{"compound": "C14H12Ag2N2O4", "space_group": "C2/c", "method": "r2SCAN+rVV10", "formation energy from the elements [eV/atom]": -0.2}
{"compound": "Cd3O2F2", "space_group": "P21/c", "method": "r²SCAN", "formation energy from the elements [eV/atom]": -1.7}
{"compound": "Cu2InGaSe4", "space_group": "I-4", "method": "HSE", "remark": "doubtful: it includes the strain energy of another functional's geometry", "formation energy from the elements [eV/atom]": -0.6}
{"compound": "BaPt2Ga2", "space_group": "Fddd", "method": "r²SCAN", "formation energy from the elements [eV/atom]": -0.9}
{"compound": "Ba2Au3Ga4Ge", "space_group": "P-4m2", "method": "r²SCAN", "formation energy from the elements [eV/atom]": -0.6}
{"compound": "VRuAs", "space_group": "P-62m", "method": "r²SCAN", "formation energy from the elements [eV/atom]": -0.4}
{"compound": "zeta-Fe2N-type W2C", "method": "GGA-PBEsol", "formation energy from the elements [eV/atom]": -0.1, "experimental value": "W2C (phase not stated): formation enthalpy -6.3 kcal/mol, or -0.0911 eV/atom (298 K, combustion calorimetry)"}
{"compound": "YPd9Al2", "space_group": "P4/mmm", "method": "r²SCAN", "formation energy from the elements [eV/atom]": -0.7}
{"compound": "Sr3La2O6", "space_group": "I4/mmm", "method": "GGA-PBEsol", "formation energy from the elements [eV/atom]": -2.8}
{"compound": "Sc2Tc3Si4", "space_group": "P21/c", "method": "r²SCAN", "formation energy from the elements [eV/atom]": -0.8}
{"compound": "Tl2Cu2ZrTe4", "space_group": "C2/m", "method": "r2SCANh", "formation energy from the elements [eV/atom]": -0.6}
{"compound": "C2H6Mg", "space_group": "P21/c", "method": "r2SCAN+SOC", "remark": "doubtful: it includes the strain energy of another functional's geometry", "formation energy from the elements [eV/atom]": -0.2}
{"compound": "GdAgGe", "space_group": "P-62m", "method": "GGA-PBEsol", "formation energy from the elements [eV/atom]": -0.7}
{"compound": "Ba2CeYTi2N6", "space_group": "P21", "method": "r²SCAN", "formation energy from the elements [eV/atom]": -1.6}
{"compound": "KInSi2O6", "space_group": "C2/c", "method": "r²SCAN", "formation energy from the elements [eV/atom]": -2.6}
{"compound": "strontium hexaferrite (SrFe12O19)", "method": "LAK", "formation energy from the elements [eV/atom]": -1.9}
{"compound": "FrTlIBr", "space_group": "P2/m", "method": "PET-MAD-S 1.6 (machine-learned potential)", "remark": "doubtful: it relaxed to a cell whose proportions differ from the given one's by over 8%", "formation energy from the elements [eV/atom]": -1.4}
{"compound": "calomel (HgCl)", "method": "vdW-DF2", "formation energy from the elements [eV/atom]": -0.6, "experimental value": "formation enthalpy -265 kJ/mol for Hg2Cl2 (298 K)"}
{"compound": "Li4NiWO6", "space_group": "C2", "method": "r2SCAN+U", "formation energy from the elements [eV/atom]": -2.2}
{"compound": "VPd2", "space_group": "Immm", "method": "vdW-DF-cx", "remark": "doubtful: it includes the strain energy of another functional's geometry", "formation energy from the elements [eV/atom]": -0.3}
{"compound": "Na3PTe4", "space_group": "I-43m", "method": "r²SCAN", "formation energy from the elements [eV/atom]": -0.6}
{"compound": "Mg2FeCo5As2", "space_group": "P4/mbm", "method": "r²SCAN", "formation energy from the elements [eV/atom]": 0.0}
{"compound": "Cs2Sb", "space_group": "Pnma", "method": "r2SCAN0", "formation energy from the elements [eV/atom]": -0.6}
{"compound": "BaSrSn", "space_group": "F-43m", "method": "r²SCAN", "formation energy from the elements [eV/atom]": -0.7}